Calculated properties

| Crystal | Space group | Functional | Unit cell volume (4 atoms) [Å³] |
|---|---|---|---|
| Hf2AgCu | P4mm | DFT-r2SCAN | 72.09 |